Crystal; Space group; Theory; Remark; Result
Sr3CaPa2N6; C2/m; r²SCAN shifted to the HSE06 gap; -; "calculated offset of the absorption onset above the band gap 0.28 eV; absorption threshold for vertical transitions at α = 10 μm⁻¹ 3.12 eV; 589 nm absorption coefficient due to k-conserving transitions 0.057 per μm; photovoltaic efficiency limit of a 0.5 μm film from direct optical transitions 13.7 %"
BaYAuSe3; P2_1/m; r²SCAN+rVV10 shifted to the HSE06 gap; -; "calculated offset of the absorption onset above the band gap 0.11 eV; absorption threshold for vertical transitions at α = 10 μm⁻¹ 3.03 eV; 589 nm absorption coefficient due to k-conserving transitions 2.9 per μm; photovoltaic efficiency limit of a 0.5 μm film from direct optical transitions 24.9 %"
NaTl3Np2S6; C2/m; r²SCAN+rVV10 shifted to the HSE06 gap; -; "calculated offset of the absorption onset above the band gap 0.40 eV; absorption threshold for vertical transitions at α = 10 μm⁻¹ 2.73 eV; 589 nm absorption coefficient due to k-conserving transitions 3.4 per μm; photovoltaic efficiency limit of a 0.5 μm film from direct optical transitions 20.9 %"
La2TiVN5; Cmc2_1; r²SCAN shifted to the HSE06 gap; -; "calculated offset of the absorption onset above the band gap 0.34 eV; absorption threshold for vertical transitions at α = 10 μm⁻¹ 2.86 eV; 589 nm absorption coefficient due to k-conserving transitions 1.3 per μm; photovoltaic efficiency limit of a 0.5 μm film from direct optical transitions 21.2 %"
Tl3SmSb2Se6; C2/m; r²SCAN+rVV10 shifted to the HSE06 gap; 4f levels left out; "calculated offset of the absorption onset above the band gap 0.46 eV; absorption threshold for vertical transitions at α = 10 μm⁻¹ 1.87 eV; 589 nm absorption coefficient due to k-conserving transitions 20 per μm; photovoltaic efficiency limit of a 0.5 μm film from direct optical transitions 21.2 %"
YInI6; C2; r²SCAN+rVV10 shifted to the HSE06 gap; -; "calculated offset of the absorption onset above the band gap 0.19 eV; absorption threshold for vertical transitions at α = 10 μm⁻¹ 2.79 eV; 589 nm absorption coefficient due to k-conserving transitions 0.00 per μm; photovoltaic efficiency limit of a 0.5 μm film from direct optical transitions 10.2 %"
CrGeVO6; P4_2nm; r²SCAN+U shifted to the HSE06 gap; -; "calculated offset of the absorption onset above the band gap 0.03 eV; absorption threshold for vertical transitions at α = 10 μm⁻¹ 2.31 eV; 589 nm absorption coefficient due to k-conserving transitions 3.3 per μm; photovoltaic efficiency limit of a 0.5 μm film from direct optical transitions 21.0 %"
Sr6Co(CN2)2N3; P21212; r²SCAN shifted to the HSE06 gap; -; "calculated offset of the absorption onset above the band gap 0.14 eV; absorption threshold for vertical transitions at α = 10 μm⁻¹ 2.74 eV; 589 nm absorption coefficient due to k-conserving transitions 0.00 per μm; photovoltaic efficiency limit of a 0.5 μm film from direct optical transitions 13.0 %"
Cs2Ce2ZrSe6; C2/m; r²SCAN+rVV10 shifted to the HSE06 gap; -; "calculated offset of the absorption onset above the band gap 0.32 eV; absorption threshold for vertical transitions at α = 10 μm⁻¹ 4.63 eV; 589 nm absorption coefficient due to k-conserving transitions 0.00 per μm; photovoltaic efficiency limit of a 0.5 μm film from direct optical transitions 4.4 %"
Sr3Mg2Cu2Sb4; P-3m1; r²SCAN+rVV10 shifted to the HSE06 gap; -; "calculated offset of the absorption onset above the band gap 0.95 eV; absorption threshold for vertical transitions at α = 10 μm⁻¹ 2.42 eV; 589 nm absorption coefficient due to k-conserving transitions 6.5 per μm; photovoltaic efficiency limit of a 0.5 μm film from direct optical transitions 9.2 %"
Rb3YPu2Te6; C2/m; r²SCAN+rVV10 shifted to the HSE06 gap; -; "calculated offset of the absorption onset above the band gap 0.32 eV; absorption threshold for vertical transitions at α = 10 μm⁻¹ 3.12 eV; 589 nm absorption coefficient due to k-conserving transitions 0.081 per μm; photovoltaic efficiency limit of a 0.5 μm film from direct optical transitions 14.3 %"
NaTlIn2Cl4; P2/m; r²SCAN+rVV10 shifted to the HSE06 gap; -; "calculated offset of the absorption onset above the band gap 0.23 eV; absorption threshold for vertical transitions at α = 10 μm⁻¹ 3.30 eV; 589 nm absorption coefficient due to k-conserving transitions 0.67 per μm; photovoltaic efficiency limit of a 0.5 μm film from direct optical transitions 18.1 %"
TlSmSiSe4; P21/m; r²SCAN+rVV10 shifted to the HSE06 gap; 4f levels left out; "calculated offset of the absorption onset above the band gap 0.52 eV; absorption threshold for vertical transitions at α = 10 μm⁻¹ 3.59 eV; 589 nm absorption coefficient due to k-conserving transitions 0.00 per μm; photovoltaic efficiency limit of a 0.5 μm film from direct optical transitions 4.7 %"
Ag2SeO4 (silver(I) selenate); I-42m; r²SCAN shifted to the HSE06 gap; -; "calculated offset of the absorption onset above the band gap 1.36 eV; absorption threshold for vertical transitions at α = 10 μm⁻¹ 4.52 eV; 589 nm absorption coefficient due to k-conserving transitions 0.00 per μm; photovoltaic efficiency limit of a 0.5 μm film from direct optical transitions 2.5 %"
Ba5Bi3O; I4/mcm; r²SCAN+rVV10 shifted to the HSE06 gap; -; "calculated offset of the absorption onset above the band gap 0.21 eV; absorption threshold for vertical transitions at α = 10 μm⁻¹ 0.73 eV; 589 nm absorption coefficient due to k-conserving transitions 23 per μm; photovoltaic efficiency limit of a 0.5 μm film from direct optical transitions 9.8 %"
NaAgCeCl6; P-31c; r²SCAN+rVV10 shifted to the HSE06 gap; -; "calculated offset of the absorption onset above the band gap 0.13 eV; absorption threshold for vertical transitions at α = 10 μm⁻¹ 2.29 eV; 589 nm absorption coefficient due to k-conserving transitions 0.00 per μm; photovoltaic efficiency limit of a 0.5 μm film from direct optical transitions 12.0 %"
C20H20Cl2N2O4; P-1; r²SCAN+rVV10 shifted to the HSE06 gap; -; "calculated offset of the absorption onset above the band gap 0.60 eV; absorption threshold for vertical transitions at α = 10 μm⁻¹ 3.56 eV; 589 nm absorption coefficient due to k-conserving transitions 0.00 per μm; photovoltaic efficiency limit of a 0.5 μm film from direct optical transitions 2.8 %"
Cs2MnTiTe4; Fddd; r²SCAN+rVV10 shifted to the HSE06 gap; -; "calculated offset of the absorption onset above the band gap 0.53 eV; absorption threshold for vertical transitions at α = 10 μm⁻¹ 2.24 eV; 589 nm absorption coefficient due to k-conserving transitions 2.7 per μm; photovoltaic efficiency limit of a 0.5 μm film from direct optical transitions 16.7 %"
Tl5AcSe4; C2/m; r²SCAN+rVV10 shifted to the HSE06 gap; -; "calculated offset of the absorption onset above the band gap 0.73 eV; absorption threshold for vertical transitions at α = 10 μm⁻¹ 1.92 eV; 589 nm absorption coefficient due to k-conserving transitions 13 per μm; photovoltaic efficiency limit of a 0.5 μm film from direct optical transitions 13.4 %"
LaVON2; P1; r²SCAN shifted to the HSE06 gap; -; "calculated offset of the absorption onset above the band gap 0.05 eV; absorption threshold for vertical transitions at α = 10 μm⁻¹ 2.57 eV; 589 nm absorption coefficient due to k-conserving transitions 6.3 per μm; photovoltaic efficiency limit of a 0.5 μm film from direct optical transitions 24.3 %"
C22H18N4O2; P-1; r²SCAN+rVV10 shifted to the HSE06 gap; -; "calculated offset of the absorption onset above the band gap 0.03 eV; absorption threshold for vertical transitions at α = 10 μm⁻¹ 2.58 eV; 589 nm absorption coefficient due to k-conserving transitions 0.00 per μm; photovoltaic efficiency limit of a 0.5 μm film from direct optical transitions 8.4 %"
Rb2OsCl6; I4/mmm; r²SCAN+rVV10 shifted to the HSE06 gap; -; "calculated offset of the absorption onset above the band gap 1.29 eV; absorption threshold for vertical transitions at α = 10 μm⁻¹ 2.85 eV; 589 nm absorption coefficient due to k-conserving transitions 0.35 per μm; photovoltaic efficiency limit of a 0.5 μm film from direct optical transitions 4.9 %"
TlCr4VS8; Cm; r²SCAN shifted to the HSE06 gap; -; "calculated offset of the absorption onset above the band gap 0.01 eV; absorption threshold for vertical transitions at α = 10 μm⁻¹ 2.05 eV; photovoltaic efficiency limit of a 0.5 μm film from direct optical transitions 21.6 %"
Sr6Pt(CN2)2N3; P21212; r²SCAN shifted to the HSE06 gap; -; "calculated offset of the absorption onset above the band gap 0.06 eV; absorption threshold for vertical transitions at α = 10 μm⁻¹ 1.12 eV; 589 nm absorption coefficient due to k-conserving transitions 3.4 per μm; photovoltaic efficiency limit of a 0.5 μm film from direct optical transitions 19.9 %"